Computed values

r²SCAN+rVV10 gives (H3O)Ge2HBr2 (space group R3m) a cell volume (hexagonal axes) of 483.8 Å³, a number of formula units Z of 3 and a volume per atom of 17.92 Å³. DFT (r2SCAN) predicts that Pd2CdIn5 (space group Amm2) has a cell volume (Z = 2) of 343.2 Å³ and a volume per atom of 21.45 Å³. DFT (r2SCAN) predicts that Cs2TiCl4IBr (space group I4mm) has a cell volume of 608.2 Å³ and a number of atoms in the cell of 18. PW91 gives Zr3TiLi4 (space group I4mm) a cell volume (16 atoms) of 333.2 Å³. mBEEF predicts that TaPtAl (space group F-43m) has a cell volume (12 atoms) of 213.7 Å³. r²SCAN+rVV10 gives CaYAgTe3 (space group Cmcm) a cell volume (24 atoms) of 702.0 Å³ and a volume per atom of 29.25 Å³. LAK gives Rh2CuAl3 (space group P4/mmm) a cell volume of 81.02 Å³ and a number of formula units Z of 1. DFT-PBEsol gives D019 Ti3Sn (space group P6_3/mmc) a cell volume of 138.5 Å³, a number of formula units Z of 2 and a volume per atom of 17.31 Å³. DFT (LDA) predicts that LiInO2 (space group I41/amd) has a cell volume of 168.5 Å³ and a number of atoms in the cell of 16. MACE-MPA-0 (machine-learned potential) gives RuAgGaAl (space group F-43m) a cell volume (Z = 4) of 234.3 Å³. r²SCAN+rVV10 gives SbAs (space group Pbam) a cell volume (Z = 4) of 219.9 Å³. r²SCAN+rVV10 gives ErBiI6 (space group C2) a cell volume of 680.0 Å³ and a number of formula units Z of 2.